Task: estimate the r²SCAN shifted to the HSE06 gap result for AcAsO3 [P21/m].
Answer: direct absorption onset at α = 1 μm⁻¹ 4.36 eV, calculated onset energy in excess of the band gap E$_g$ 0.12 eV, direct absorption onset at α = 10 μm⁻¹ 5.04 eV, direct optical absorption coefficient α at λ = 589 nm 0.00 per μm and ideal solar cell efficiency η (thickness L = 0.5 μm, direct absorption) 0.0 %

Q: What does r²SCAN+U shifted to the HSE06 gap give for Ac$_2$ScMoO$_6$ [P2$_1$/c]?
A: The direct absorption onset at α = 1 μm⁻¹ is 3.29 eV, the calculated onset energy in excess of the band gap E$_g$ is 0.51 eV, the direct absorption onset at α = 10 μm⁻¹ is 3.54 eV, the direct optical absorption coefficient α at λ = 589 nm is 0.00 per μm and the ideal solar cell efficiency η (thickness L = 0.5 μm, direct absorption) is 2.3 %.

Task: estimate the r²SCAN shifted to the HSE06 gap result for AgTa$_3$O$_8$ [P2$_1$/c].
Answer: direct absorption onset at α = 1 μm⁻¹ 3.90 eV, calculated onset energy in excess of the band gap E$_g$ 0.12 eV, direct absorption onset at α = 10 μm⁻¹ 4.03 eV, direct optical absorption coefficient α at λ = 589 nm 0.00 per μm and ideal solar cell efficiency η (thickness L = 0.5 μm, direct absorption) 0.1 %

Task: estimate the r²SCAN shifted to the HSE06 gap result for K$_2$TiMo$_3$O$_{12}$ [R-3m].
Answer: direct absorption onset at α = 1 μm⁻¹ 3.36 eV, calculated onset energy in excess of the band gap E$_g$ 0.22 eV, direct absorption onset at α = 10 μm⁻¹ 3.70 eV, direct optical absorption coefficient α at λ = 589 nm 0.00 per μm and ideal solar cell efficiency η (thickness L = 0.5 μm, direct absorption) 1.9 %

Q: What does r²SCAN shifted to the HSE06 gap give for SrZrO3 [P4mm]?
A: The direct absorption onset at α = 1 μm⁻¹ is 5.47 eV, the calculated onset energy in excess of the band gap E$_g$ is 0.56 eV, the direct absorption onset at α = 10 μm⁻¹ is 6.02 eV, the direct optical absorption coefficient α at λ = 589 nm is 0.00 per μm and the ideal solar cell efficiency η (thickness L = 0.5 μm, direct absorption) is 0.0 %.

Q: What does r²SCAN shifted to the HSE06 gap give for RbK2LiH4 [Cmcm]?
A: The direct absorption onset at α = 1 μm⁻¹ is 4.40 eV, the calculated onset energy in excess of the band gap E$_g$ is 0.06 eV, the direct absorption onset at α = 10 μm⁻¹ is 4.81 eV, the direct optical absorption coefficient α at λ = 589 nm is 0.00 per μm and the ideal solar cell efficiency η (thickness L = 0.5 μm, direct absorption) is 0.0 %.

Task: estimate the r²SCAN+U shifted to the HSE06 gap result for CaV$_4$O$_9$ [P4/n].
Answer: direct absorption onset at α = 1 μm⁻¹ 4.11 eV, calculated onset energy in excess of the band gap E$_g$ 0.13 eV, direct absorption onset at α = 10 μm⁻¹ 5.59 eV, direct optical absorption coefficient α at λ = 589 nm 0.00 per μm and ideal solar cell efficiency η (thickness L = 0.5 μm, direct absorption) 0.0 %

Task: estimate the r²SCAN shifted to the HSE06 gap result for CaAl$_2$GeO$_6$ [C2/c].
Answer: direct absorption onset at α = 1 μm⁻¹ 5.32 eV, calculated onset energy in excess of the band gap E$_g$ 0.08 eV, direct absorption onset at α = 10 μm⁻¹ 6.79 eV, direct optical absorption coefficient α at λ = 589 nm 0.00 per μm and ideal solar cell efficiency η (thickness L = 0.5 μm, direct absorption) 0.0 %

Task: estimate the r²SCAN shifted to the HSE06 gap result for YOF [Pnma].
Answer: direct absorption onset at α = 1 μm⁻¹ 7.25 eV, calculated onset energy in excess of the band gap E$_g$ 0.04 eV, direct absorption onset at α = 10 μm⁻¹ 7.39 eV, direct optical absorption coefficient α at λ = 589 nm 0.00 per μm and ideal solar cell efficiency η (thickness L = 0.5 μm, direct absorption) 0.0 %

Q: What does r²SCAN+rVV10 shifted to the HSE06 gap give for SrBi$_2$O$_4$ [C2/m]?
A: The direct absorption onset at α = 1 μm⁻¹ is 3.98 eV, the calculated onset energy in excess of the band gap E$_g$ is 0.25 eV, the direct absorption onset at α = 10 μm⁻¹ is 4.16 eV, the direct optical absorption coefficient α at λ = 589 nm is 0.00 per μm and the ideal solar cell efficiency η (thickness L = 0.5 μm, direct absorption) is 0.1 %.

Q: What does r²SCAN shifted to the HSE06 gap give for Tm3CuSiS7 [P63] (remark: 4f levels left out)?
A: The direct absorption onset at α = 1 μm⁻¹ is 3.41 eV, the calculated onset energy in excess of the band gap E$_g$ is 0.46 eV, the direct absorption onset at α = 10 μm⁻¹ is 3.91 eV, the direct optical absorption coefficient α at λ = 589 nm is 0.00 per μm and the ideal solar cell efficiency η (thickness L = 0.5 μm, direct absorption) is 1.7 %.

Q: What does r²SCAN shifted to the HSE06 gap give for IrPS [Pca2$_1$]?
A: The direct absorption onset at α = 1 μm⁻¹ is 3.33 eV, the calculated onset energy in excess of the band gap E$_g$ is 0.76 eV, the direct absorption onset at α = 10 μm⁻¹ is 3.41 eV, the direct optical absorption coefficient α at λ = 589 nm is 0.00 per μm and the ideal solar cell efficiency η (thickness L = 0.5 μm, direct absorption) is 1.5 %.